DFT results

Crystal, Space group, Method, Result
TlMn2Cl5, Cmcm, r²SCAN+U+rVV10, EFG tensor eigenvalue V_zz for Tl -7.17 ×10²¹ V/m²; EFG asymmetry parameter η at the Tl site 0.06; EFG tensor eigenvalue V_zz for Mn 3.54 ×10²¹ V/m²; EFG asymmetry parameter η at the Mn site 0.40; absolute value of eQV_zz/h at the manganese nucleus 28.3 MHz; position of the highest-frequency peak in the manganese NQR spectrum 8.23 MHz
K3Sn(CO3)(PO4), P21/m, DFT-r2SCAN, EFG tensor eigenvalue V_zz for Sn -23.5 ×10²¹ V/m²; EFG asymmetry parameter η at the Sn site 0.08; EFG tensor eigenvalue V_zz for C 2.92 ×10²¹ V/m²; EFG asymmetry parameter η at the C site 0.38; EFG tensor eigenvalue V_zz for P -2.28 ×10²¹ V/m²; EFG asymmetry parameter η at the P site 0.71